Calculated properties

r2SCAN run on FrOsF₆ (francium osmium fluoride) (space group R3̄m) finished: computed least direct gap = 2.29 eV, computed band gap with spin-orbit coupling = 1.84 eV